compound; symmetry; functional; result
Zr3Zn5; Cmmm, #65; r2SCAN; unit cell volume (16 atoms) 278.6 Å³
La2InGaO6; P21/c, #14; PBEsol; "volume of the conventional unit cell 257.5 Å³; number of atoms in the cell 20"
Rh3PtNi2Al6; P4mm, #99; AM05; "unit cell volume 154.4 Å³; number of atoms in the cell 12"
RbRhF6; R-3, #148; r2SCAN; "unit-cell volume (hexagonal axes) 373.2 Å³; number of atoms in the cell 24; volume per atom 15.55 Å³"